DFT results

crystal  symmetry  theory  remark  result
cubic TaRu2Be  Fm-3m  r2SCAN  -  total magnetic moment 0.00 μB/formula unit
rhombohedral AcOF  R-3m  r2SCAN+rVV10  -  total spin moment 0.00 μB/formula unit
monoclinic TaMo5  C2/m  r2SCAN  -  total magnetic moment per formula unit 0.00 μB
rhombohedral Li4MnCo3O8  R-3m  LDA  another spin order may be lower  total spin moment per formula unit 2.10 μB
HfWIr2Si2  Pmn21  r2SCAN  -  magnetic moment per formula unit 0.00 μB
orthorhombic MgBe3Te4  Pmc2_1  r2SCAN+rVV10  -  magnetic moment 0.00 μB per formula unit
triclinic NiRu3Rh2  P-1  r2SCAN  -  M_tot 0.70 μB per formula unit
KZrS2  R-3m  r2SCAN  -  net magnetic moment 0.00 μB per formula unit